| Crystal | Space group | Method | Result |
|---|---|---|---|
| AuNiSn$_2$ | P3m1, no. 156 | PBEsol | unit cell volume (12 atoms) 231.8 Å³; volume per atom 19.31 Å³ |
| CaMnO$_{12}$P$_3$Ti | Cc, no. 9 | r2SCAN+U | unit cell volume 920.9 Å³; number of formula units Z 4 |
| Br$_2$NbSe$_2$ | P$\bar{1}$, no. 2 | r2SCAN+D4 | unit-cell volume 265.5 Å³; number of atoms in the cell 10 |
| MoSe$_6$Ti$_3$ | R$\bar{3}$, no. 148 | PBEsol | unit cell volume (hexagonal axes, 30 atoms) 573.4 Å³ |